DFT results

Compound	Symmetry	Functional	Remark	Result
C8H6CdClN3O3S	P21	r2SCAN+rVV10 and r2SCAN	signs depend on the cell's orientation	e14 component of the piezoelectric stress tensor 0.04 C m⁻²; e16 component of the piezoelectric stress tensor -0.01 C m⁻²; e21 component of the piezoelectric stress tensor 0.07 C m⁻²; e22 component of the piezoelectric stress tensor 0.08 C m⁻²; e23 component of the piezoelectric stress tensor 0.09 C m⁻²; e25 component of the piezoelectric stress tensor -0.01 C m⁻²
CaO7Si2Ti	C2	r²SCAN	signs depend on the cell's orientation	e14 component of the piezoelectric stress tensor 2.03 C m⁻²; e16 component of the piezoelectric stress tensor 0.84 C m⁻²; e21 component of the piezoelectric stress tensor -0.22 C m⁻²; e22 component of the piezoelectric stress tensor -0.28 C m⁻²; e23 component of the piezoelectric stress tensor -0.65 C m⁻²; e25 component of the piezoelectric stress tensor 0.01 C m⁻²
Bi4O11V2	Cm	r²SCAN	signs depend on the cell's orientation	e11 component of the piezoelectric stress tensor -2.08 C m⁻²; e12 component of the piezoelectric stress tensor -1.58 C m⁻²; e13 component of the piezoelectric stress tensor -1.00 C m⁻²; e15 component of the piezoelectric stress tensor 0.44 C m⁻²; e24 component of the piezoelectric stress tensor 0.73 C m⁻²; e26 component of the piezoelectric stress tensor -0.97 C m⁻²
Ba4BiOP	I4mm	r2SCAN+rVV10 and r2SCAN	signs depend on the cell's orientation	e15 component of the piezoelectric stress tensor -0.05 C m⁻²; e31 component of the piezoelectric stress tensor -0.04 C m⁻²; e33 component of the piezoelectric stress tensor 0.23 C m⁻²
TeSO4	Cc	r²SCAN	signs depend on the cell's orientation	e31 component of the piezoelectric stress tensor -0.97 C m⁻²; e32 component of the piezoelectric stress tensor -0.04 C m⁻²; e33 component of the piezoelectric stress tensor -0.17 C m⁻²; e35 component of the piezoelectric stress tensor -1.49 C m⁻²
GdO19Ta7	P-6c2	r2SCAN and HSE06	signs depend on the cell's orientation	e22 component of the piezoelectric stress tensor 0.06 C m⁻²
sulvanite-type copper vanadium selenide	-	r²SCAN	signs depend on the cell's orientation	e14 component of the piezoelectric stress tensor -0.13 C m⁻²
NaPSr	P-62m	r2SCAN+rVV10 and r2SCAN	signs depend on the cell's orientation	e11 component of the piezoelectric stress tensor -0.13 C m⁻²